Calculated properties

When the Te 3d core level of In2Ag2TeS3 (space group C2, #5) (reference: NiTe2, in space group 164) is calculated with r²SCAN, the VBM-referenced binding energy (BE) is 572.25 eV, the core-level binding energy shift is -0.37 eV, the initial-state BE shift is -1.34 eV and the final-state relaxation component of ΔBE is 0.96 eV. We ran r²SCAN on the Ba 3d core level of benitoite-type BaSi4O9 (reference: barium, in space group 229) and found that its VBM-referenced binding energy (BE) is 778.82 eV, its core-level binding energy shift is -1.68 eV, its initial-state BE shift is -4.17 eV and its final-state relaxation component of ΔBE is 2.50 eV. When the Si 2p core level of 4H-SiC (space group P63mc, #186) (reference: silicon, in space group 227) is calculated with r²SCAN, the VBM-referenced binding energy (BE) is 99.14 eV, the core-level binding energy shift is 0.35 eV, the initial-state BE shift is -0.47 eV and the final-state relaxation component of ΔBE is 0.82 eV. When the O 1s core level of Bi4Si3O12 (space group I-43d, #220) is calculated with HSE, the VBM-referenced binding energy (BE) is 527.36 eV. When the Se 3d core level of ZnMgSe2 (space group I-42d, #122) (reference: 2H-NbSe2, in space group 194) is calculated with r²SCAN, the VBM-referenced binding energy (BE) is 53.00 eV, the core-level binding energy shift is -0.10 eV, the initial-state BE shift is -1.14 eV and the final-state relaxation component of ΔBE is 1.05 eV. When the Bi 4f7/2 core level of Bi2Fe4O9 (space group Pbam) is calculated with r2SCAN+U, the VBM-referenced binding energy (BE) is 157.18 eV. When the Ti 2p core level of β-TiBa2O4 (reference: titanium, in space group 194) is calculated with r²SCAN, the VBM-referenced binding energy (BE) is 453.92 eV, the core-level binding energy shift is 0.12 eV, the initial-state BE shift is -2.33 eV and the final-state relaxation component of ΔBE is 2.45 eV. When the Zn 2p core level of SnZnAg2S4 (space group I-42m, #121) (reference: zinc, in space group 194) is calculated with r²SCAN, the VBM-referenced binding energy (BE) is 1021.53 eV, the core-level binding energy shift is -0.27 eV, the initial-state BE shift is -1.38 eV and the final-state relaxation component of ΔBE is 1.11 eV. When the O 1s core level of Ti3ZrBa4O12 (space group I4mm, #107) (reference: IrO2, in space group 136) is calculated with r²SCAN, the VBM-referenced binding energy (BE) is 527.69 eV, the core-level binding energy shift is -2.31 eV, the initial-state BE shift is -3.45 eV and the final-state relaxation component of ΔBE is 1.14 eV. When the Fe 2p3/2 core level of FeO (space group C2/m, #12) is calculated with HSE, the VBM-referenced binding energy (BE) is 705.27 eV. When the O 1s core level of AgSnO5As (space group C2/c, #15) is calculated with HSE, the VBM-referenced binding energy (BE) is 528.43 eV. When the Sr 3d5/2 core level of alpha-Ta2SrO6 is calculated with HSE, the VBM-referenced binding energy (BE) is 128.96 eV. When the Cd 3d core level of SnCdCu2Te4 (space group I-42m, #121) (reference: cadmium, in space group 194) is calculated with r²SCAN, the VBM-referenced binding energy (BE) is 405.22 eV, the core-level binding energy shift is 0.02 eV, the initial-state BE shift is -0.57 eV and the final-state relaxation component of ΔBE is 0.59 eV.